Computed values

1. Hf2TeSe6 (space group P-31m): evGW0@r2SCAN computed band gap 2.1 eV
2. rock-salt LaN (space group Fm-3m): HSE06 hybrid DFT computed band gap 0.7 eV